Within r²SCAN+rVV10, amorphous Ge-Te-Sb (38 at.% Te and 22 at.% Sb, balance Ge) (remark: a learned potential made the glass) is found to have a ρ of 5.667 g/cm^3, a Young's modulus of elasticity of 32.256 GPa, a CN_avg of 3.077, a mean bond length of 2.706 angstrom and a formation energy E_f of 0.086 eV atom⁻¹.